Calculated properties

Q: What does DFT (PBEsol) give for TiZrSr<sub>2</sub>O<sub>6</sub> (space group Fm-3m)?
A: The unit cell volume is 515.0 Å³ and the number of formula units Z is 4.

Task: estimate the r2SCAN meta-GGA result for RuAlCa<sub>2</sub>O<sub>6</sub> (space group C2/m).
Answer: cell volume 214.4 Å³ and number of formula units Z 2

Task: estimate the DFT-LDA result for CsBi4Te6 (space group C2/m).
Answer: volume of the unit cell (Z = 8) 3075 Å³

Q: What does PET-MAD-S 1.6 (machine-learned potential) give for MgAg2GeSe4 (space group I-42m)?
A: The volume of the unit cell is 413.4 Å³ and the number of formula units Z is 2.